DFT results

PBE predicts that rock-salt PbSe (Fm-3m, no. 225) has a volume of the conventional unit cell of 239.3 Å³ and a number of atoms in the cell of 8.
MACE-MPA-0 (machine-learned potential) gives Mg3HgTe4 (R3m, no. 160) a unit-cell volume (hexagonal axes) of 844.4 Å³ and a number of formula units Z of 3.
SevenNet-0 (machine-learned potential) gives Ag2SO2 (Fdd2, no. 43) a conventional cell volume (40 atoms) of 675.1 Å³.
r2SCAN predicts that NiIr2Cu (P4mm, no. 99) has a volume of the unit cell of 50.80 Å³ and a number of formula units Z of 1.
r2SCAN predicts that Sr2NiO3Cl (P4/nmm) has a volume of the conventional unit cell of 214.1 Å³, a number of atoms in the cell of 14 and a volume per atom of 15.29 Å³.
r2SCAN+rVV10 gives Ba5PHF8 (P4mm, no. 99) a cell volume V of 296.8 Å³, a number of atoms in the cell of 15 and a volume per atom of 19.79 Å³.
rigid-ion Morse (force field) predicts that Ba4SrZr5O15 (Cmmm, no. 65) has a cell volume V of 734.9 Å³ and a number of formula units Z of 2.
r2SCAN+rVV10 predicts that Na3Mn2Te4 (C2/c, no. 15) has a unit cell volume of 1051 Å³, a number of atoms in the cell of 36 and a volume per atom of 29.19 Å³.
PBE gives rutile-type SiO2 a unit cell volume (Z = 2) of 48.28 Å³ and a volume per atom of 8.047 Å³.
PBEsol, at 300 K with vibrations, on the crystal relaxed again in that gives strontianite (SrCO3) (Pnma) a cell volume V of 260.4 Å³ and a number of atoms in the cell of 20.
PBE+D3(BJ) gives AlBNSb (P-6m2, no. 187) a cell volume V of 70.67 Å³, a number of atoms in the cell of 4 and a volume per atom of 17.67 Å³.
LDA gives Hf3Si3N8 (R3, no. 146) a unit cell volume (hexagonal axes, 42 atoms) of 472.5 Å³.
BLYP gives Li4Se3S (P3m1, no. 156) a unit-cell volume of 162.5 Å³ and a number of formula units Z of 1.
PBE gives CsBiO2 (R-3m) a unit cell volume (hexagonal axes, Z = 3) of 246.8 Å³.
HSE06 predicts that L12 Mn3Ge (Pm-3m, no. 221) (remark: doubtful) has a conventional cell volume of 67.26 Å³ and a number of atoms in the cell of 4.
MS-B86bl predicts that Cu2MgCl4 (P-42m, no. 111) has a unit-cell volume of 164.2 Å³ and a number of atoms in the cell of 7.
LDA predicts that Hf2GaSb3 (P-4m2, no. 115) has a cell volume V (6 atoms) of 127.1 Å³.
TM predicts that ScCoC2 (Amm2, no. 38) has a volume of the conventional unit cell of 82.41 Å³ and a number of atoms in the cell of 8.
PBE gives rock-salt BaS a unit cell volume (8 atoms) of 266.8 Å³ and a volume per atom of 33.35 Å³.
optB88-vdW predicts that Ca2CuZn6 (P-3m1, no. 164) has a conventional cell volume of 162.2 Å³ and a number of formula units Z of 1.
r2SCAN+U gives Cu3MgNi4O12 (Im-3, no. 204) a unit-cell volume (40 atoms) of 360.4 Å³ and a volume per atom of 9.010 Å³.
PET-OMat-S (machine-learned potential) gives Ba3EuH4Cl4 (I4mm) a unit-cell volume of 545.0 Å³ and a number of atoms in the cell of 24.
PET-OMAD-S (machine-learned potential) predicts that Ca2HgNAs (P4/mmm, no. 123) has a unit cell volume of 99.07 Å³ and a number of formula units Z of 1.
r2SCAN gives Ra2LaCu2TaO8 (P4/mmm, no. 123) a conventional cell volume of 197.3 Å³ and a number of atoms in the cell of 14.
r2SCAN+U+rVV10 gives Cr18Si5O33(CH3)5(BO3) (R3, no. 146) a unit cell volume (hexagonal axes, 240 atoms) of 2659 Å³.
PBE predicts that ST12 Ge has a unit cell volume (12 atoms) of 266.7 Å³ and a volume per atom of 22.23 Å³.
r2SCAN+SOC predicts that Ta3WTi2C6 (P-3m1) has a unit cell volume of 128.0 Å³, a number of atoms in the cell of 12 and a volume per atom of 10.67 Å³.
mBEEF predicts that Zr2MoRh (P4/mmm, no. 123) has a conventional cell volume of 71.22 Å³ and a number of formula units Z of 1.
MACE-MPA-0 (machine-learned potential) gives Cd2SnGeP4 (Ama2) a unit cell volume of 811.2 Å³ and a number of formula units Z of 4.
PBEsol gives B2 ScCu (Pm-3m, no. 221) a cell volume of 33.03 Å³ and a number of formula units Z of 1.
SevenNet-0 (machine-learned potential) gives Y3Ir2Ga2Sb2 (C2/m, no. 12) a unit cell volume of 385.7 Å³, a number of atoms in the cell of 18 and a volume per atom of 21.43 Å³.
PBEsol predicts that Mg4Pt5ZnGe5 (I-4, no. 82) has a cell volume (30 atoms) of 540.6 Å³.